DFT results

- HfRe₃N₆ (P6₃/mcm, hexagonal), face: (0 0 1), rich: N: PBEsol surface energy of the lowest termination of (001) at the N-rich limit 0.80 J/m², work function of the lowest termination of (001) at the N-rich limit 7.35 eV
- Co(BF4)F (C2/c): r2SCAN+U bulk over shear modulus 2.13, longitudinal sound speed 3.60 km/s, transverse sound speed 1.93 km/s, mean sound speed 2.16 km/s, Debye temperature 275 K, minimum lattice thermal conductivity 0.76 W/(m K)
- C₁₆H₁₅BrN₂O (P1̄, triclinic): r2SCAN+rVV10 mean Bader basin volume (C) 10.0 Å³, mean Bader basin volume (H) 6.3 Å³, mean Bader basin volume (O) 17.9 Å³, mean Bader basin volume (N) 12.3 Å³, mean Bader basin volume (Br) 36.3 Å³
- Re (0001) on top of baddeleyite-type ZrO₂ (1̄11): r2SCAN+rVV10 spacing 1.66 Å
- NaMgScCl₆ (P3̄1c, trigonal): r2SCAN+rVV10 electron mass (in the ab plane) 12 m_e
- Hf₂GaC (R3m, rhombohedral): LDA calculated band gap 0.00 eV
- K₈PbTe₆ (I4̄2m, tetragonal): r2SCAN+rVV10 mean Bader basin volume (K) 22.6 Å³, mean Bader basin volume (Pb) 36.1 Å³, mean Bader basin volume (Te) 55.4 Å³
- Hg₂Zn₃S₂Te₃ (R3m, rhombohedral), [11̄00]–[112̄0] shear strain: +4.5%: Stillinger-Weber (force field) lowest optical phonon at the zone centre (negative if imaginary) 28.19 cm⁻¹